Computed values

Rb₂WClI₂Br₃ (Fmm2, #42) / r2SCAN meta-GGA / unit cell volume: 1261 Å³ / number of formula units Z: 4 / volume per atom: 35.02 Å³
CaRhO₃ (P2₁/m, #11) / r2SCAN meta-GGA / conventional cell volume: 334.5 Å³ / number of formula units Z: 6 / volume per atom: 11.15 Å³
HfAu₂Zn (Fm-3m, #225) / PET-OMat-S (machine-learned potential) / volume of the unit cell: 285.8 Å³ / number of formula units Z: 4
GaBAs₂ (P-4m2, #115) / PET-MAD-S 1.6 (machine-learned potential) / unit cell volume (Z = 1): 71.64 Å³ / volume per atom: 17.91 Å³
BAlAs₂ (Pmm2, #25) / r2SCAN meta-GGA / cell volume V (12 atoms): 215.9 Å³
GdBiMn₂O₆ (Pmc2₁, #26) / r2SCAN meta-GGA / unit cell volume: 236.6 Å³ / number of formula units Z: 2
RbCu₃TeSe (P3m1, #156) / DFT-LDA / unit cell volume: 159.1 Å³ / number of formula units Z: 1
Sn₂PI (Pmc2₁, #26) / rev-vdW-DF2 / unit cell volume (8 atoms): 249.6 Å³
ScMnGa₃ (P4/mmm, #123) / DFT (PBE) / conventional cell volume (15 atoms): 246.3 Å³ / volume per atom: 16.42 Å³
InGaAsSb (R3m, #160) / vdW-DF-C09 / conventional cell volume (hexagonal axes): 352.1 Å³ / number of formula units Z: 3
Pt₄Al₅Si₃ (P-43m, #215) / r2SCAN meta-GGA / cell volume V (12 atoms): 197.5 Å³ / volume per atom: 16.46 Å³
MoPt2-type CrNi₂ / DFT (PBE) / unit-cell volume: 65.03 Å³ / number of atoms in the cell: 6